r²SCAN gives the manganese oxide MnO3 (space group R-3c, rhombohedral) a volume of the conventional unit cell (hexagonal axes, 24 atoms) of 228.5 Å³.
SevenNet-0 (machine-learned potential) gives the Ti-Ni-Tl compound TiNiTl (space group P-62m, hexagonal) (remark: doubtful: it relaxed to a cell whose proportions differ from the given one's by over 8%) a volume of the conventional unit cell (Z = 3) of 150.7 Å³.
vdW-DF3-opt1 gives In3SnGe2Sb3 (space group R3, rhombohedral) a volume of the conventional unit cell (hexagonal axes, Z = 3) of 719.6 Å³ and a volume per atom of 26.65 Å³.
PBEsol predicts that MgHg3O4 (space group I4/mmm) has a volume of the conventional unit cell of 214.6 Å³, a number of formula units Z of 2 and a volume per atom of 13.41 Å³.
PET-OMat-S (machine-learned potential) gives the zirconium ruthenium germanide ZrRu2Ge (space group Fm-3m, cubic) a volume of the conventional unit cell of 247.7 Å³ and a number of atoms in the cell of 16.
LDA predicts that the vanadium tantalum niobium oxide V2TaNbO8 (space group Pm, monoclinic) has a volume of the conventional unit cell of 126.1 Å³ and a number of atoms in the cell of 12.
r²SCAN predicts that the cesium niobium oxide CsNb5O13 (space group P21/m, monoclinic) has a volume of the conventional unit cell of 604.6 Å³ and a number of atoms in the cell of 38.
r²SCAN predicts that the La-Co-Bi compound La6Co3Bi (space group P21/m, monoclinic) has a volume of the conventional unit cell of 572.8 Å³ and a number of atoms in the cell of 20.
HSE06 predicts that CaY2InO (space group P4/mmm) has a volume of the conventional unit cell of 109.8 Å³ and a number of formula units Z of 1.
PBEsol gives the Zr-Al-Sn compound ZrAl2Sn (space group Pmm2, orthorhombic) a volume of the conventional unit cell of 78.62 Å³, a number of formula units Z of 1 and a volume per atom of 19.66 Å³.
rigid-ion Morse (force field) predicts that the magnesium titanium oxide Mg3Ti2O7 (space group Cmc21, orthorhombic) has a volume of the conventional unit cell of 492.9 Å³ and a number of atoms in the cell of 48.
r2SCAN+rVV10 gives the barium gold phosphide Ba3Au4P2 (space group C2/m, monoclinic) a volume of the conventional unit cell of 470.9 Å³, a number of formula units Z of 2 and a volume per atom of 26.16 Å³.